According to PET-OMat-S (machine-learned potential), Ag2ICl (P4/mmm) has a unit-cell volume (4 atoms) of 103.3 Å³.
According to r2SCAN+rVV10, MoSbS₄ (P1̄) has a conventional cell volume of 1524 Å³ and a number of formula units Z of 12.
At the r2SCAN+D4 level, Si2CS2 (I-4m2) shows a unit cell volume (10 atoms) of 163.9 Å³.
At the r2SCAN+D3(BJ) level, Hf₃SeS₅ (R3) shows a unit-cell volume (hexagonal axes, 27 atoms) of 618.1 Å³.
According to Stillinger-Weber (force field), Cd₆Te₅Se (Cm) has a unit cell volume of 788.9 Å³, a number of formula units Z of 2 and a volume per atom of 32.87 Å³.
According to r2SCAN meta-GGA, Ac₄Ra₃O₉ (R3) has a unit-cell volume (hexagonal axes, 48 atoms) of 1056 Å³.
According to BEEF-vdW, Ni8SnGe (C2/m) has a cell volume V of 269.3 Å³, a number of formula units Z of 2 and a volume per atom of 13.47 Å³.
According to r2SCAN meta-GGA, PbLa₈Ge₅ (I4̄) has a unit cell volume of 854.6 Å³, a number of atoms in the cell of 28 and a volume per atom of 30.52 Å³.